DFT results

According to r2SCAN, a-HfO₂ with a HfW overlayer (remark: a learned potential made the glass) has a workfunction of the detached gate metal of 3.561 eV and an unrelaxed Wad of 3.554 J m⁻².
At the r2SCAN level, ScAg3Au (Cm) shows a single-crystal elastic constant C44 of 64.0 GPa, a single-crystal elastic constant C55 of 31.5 GPa, a single-crystal elastic constant C66 of 66.3 GPa, a single-crystal elastic constant C15 of 12.8 GPa, a single-crystal elastic constant C25 of -2.6 GPa and a single-crystal elastic constant C35 of -10.1 GPa.
According to r2SCAN+rVV10, Ag₄Se₂Te₃ (C2/m, No. 12) has a mean ε2 over 800–2500 nm (interband only, no Drude term) of 20.
At the r2SCAN+rVV10 level, barium vanadium trisulfide (Cmcm, No. 63) (remark: the magnetic order is undecided) shows a largest local moment of 0.97 μ_B, a Js of 0.00 T and an energy gain of the FM state over the most stable alternative spin configuration of 0.0 meV per magnetic atom.